crystal  space group  theory  remark  result
NaLiCo$_{2}$S$_{4}$  No. 164  r2SCANh  -  volume of the conventional unit cell 120.9 Å³; number of formula units Z 1
orthorhombic PtSi  No. 62  r2SCAN+rVV10  -  volume of the unit cell 120.1 Å³; number of formula units Z 4; volume per atom 15.01 Å³
NiAgPd$_{2}$In$_{2}$  No. 156  HSE06 hybrid DFT  -  cell volume (Z = 1) 97.79 Å³
BaSrCu$_{4}$O$_{4}$  No. 119  rigid-ion Morse (force field)  doubtful: it relaxed to a cell whose proportions differ from the given one's by over 8%  volume of the unit cell 298.2 Å³; number of formula units Z 2
Ho$_{2}$Ni$_{2}$BeB$_{6}$  No. 65  r2SCAN meta-GGA  -  volume of the unit cell 224.0 Å³; number of formula units Z 2
WPt4  I4/m  DFT (PBEsol)  -  volume of the unit cell 150.0 Å³; number of formula units Z 2
LiAuZn2  Fm-3m  r2SCAN meta-GGA  -  volume of the conventional unit cell 232.6 Å³; number of atoms in the cell 16; volume per atom 14.54 Å³
Sc$_{6}$Sb$_{5}$Te  No. 123  r2SCAN meta-GGA  -  cell volume 305.3 Å³; number of atoms in the cell 12; volume per atom 25.44 Å³
Sr$_{6}$PdP  No. 12  r2SCAN+rVV10  -  volume of the unit cell (16 atoms) 698.4 Å³; volume per atom 43.65 Å³
FeIr$_{2}$NbO$_{8}$  No. 44  DFT-LDA  -  unit cell volume (Z = 2) 242.3 Å³
NaAgTa$_{2}$N$_{4}$  No. 82  PET-OMAD-S (machine-learned potential)  -  volume of the conventional unit cell 236.1 Å³; number of atoms in the cell 16
CdHg$_{5}$S$_{2}$Te$_{4}$  No. 156  MACE-MPA-0 (machine-learned potential)  -  volume of the unit cell (Z = 1) 403.9 Å³
Pt$_{6}$AuCu$_{5}$  No. 71  r2SCAN meta-GGA  -  volume of the unit cell (24 atoms) 335.7 Å³
NbNiCu  No. 187  r2SCAN meta-GGA  -  unit cell volume 39.42 Å³; number of formula units Z 1
Cs$_{2}$LaBiSe$_{4}$  No. 10  DFT (PBEsol)  -  volume of the unit cell 272.4 Å³; number of formula units Z 1
Kr  Fm-3m  vdW-DF3-opt1  -  unit-cell volume 168.6 Å³; number of atoms in the cell 4
Co$_{2}$FeAl  No. 63  DFT (PBEsol)  -  unit cell volume (Z = 8) 356.5 Å³; volume per atom 11.14 Å³
K$_{3}$SbBr$_{2}$F$_{6}$  No. 12  r2SCAN meta-GGA  -  volume of the conventional unit cell (Z = 2) 602.4 Å³
InB$_{6}$N$_{4}$As$_{3}$  No. 44  DFT (PBEsol)  -  cell volume 284.8 Å³; number of formula units Z 2
Ni4PtSi3  R3  DFT (PBE)  -  unit cell volume (hexagonal axes) 291.5 Å³; number of formula units Z 3; volume per atom 12.15 Å³
Na$_{2}$LiPuCl$_{6}$  No. 146  r2SCAN+rVV10  -  volume of the conventional unit cell (hexagonal axes) 740.4 Å³; number of atoms in the cell 30; volume per atom 24.68 Å³
Pb3Sn2Se4Te  R3m  r2SCAN meta-GGA  -  unit-cell volume (hexagonal axes) 887.8 Å³; number of formula units Z 3
Co$_{2}$AuAgSn$_{4}$  No. 12  r2SCAN meta-GGA  -  volume of the unit cell (Z = 2) 310.5 Å³
Cs2SnSe3  C2/m  HSE06 hybrid DFT  -  unit cell volume (Z = 4) 1012 Å³
Ca$_{3}$WO$_{5}$Cl$_{2}$  No. 62  r2SCAN meta-GGA  -  unit cell volume (44 atoms) 735.2 Å³
Pb$_{2}$AlTaO$_{6}$  No. 123  rMS-RPBEl  -  cell volume 124.9 Å³; number of formula units Z 1
BaTa$_{4}$O$_{6}$  No. 123  SevenNet-0 (machine-learned potential)  -  volume of the conventional unit cell (11 atoms) 146.0 Å³
In$_{3}$Se$_{4}$  No. 166  r2SCAN+rVV10  -  unit-cell volume (hexagonal axes) 528.8 Å³; number of atoms in the cell 21
CoPt$_{2}$  No. 141  r2SCAN meta-GGA  -  conventional cell volume 340.3 Å³; number of formula units Z 8
Zr3Ti5Si4  Pm  r2SCAN meta-GGA  -  unit-cell volume 204.0 Å³; number of formula units Z 1
Mg$_{4}$HgTe$_{5}$  No. 186  r2SCAN+rVV10  -  volume of the unit cell (20 atoms) 674.0 Å³
TlCdVO$_{4}$  No. 9  DFT-LDA  -  cell volume V (Z = 4) 465.4 Å³